First-principles data

Within r²SCAN, YSc2N3 (P-3m1) (at 600 K) is found to have an upper cut-off frequency enclosing 50% of the integrated spectral thermal conductivity κ(ω) for 100 nm grains of 157 cm-1 and an upper cut-off frequency enclosing 90% of the integrated spectral thermal conductivity κ(ω) for 100 nm grains of 395 cm-1.
Within r²SCAN+U, Sc2TiVO6 (R3) (at 300 K) is found to have an upper cut-off frequency enclosing 50% of the integrated spectral thermal conductivity κ(ω) for 100 nm grains of 116 cm-1 and an upper cut-off frequency enclosing 90% of the integrated spectral thermal conductivity κ(ω) for 100 nm grains of 248 cm-1.